EAM (force field) gives Na (elemental sodium) (space group C2/m) (remark: doubtful: it relaxed to a cell whose proportions differ from the given one's by over 8%) an energy relative to bcc of -11.94 meV per atom.

MEAM (force field) gives fcc metallic lithium an energy relative to bcc of -0.29 meV per atom.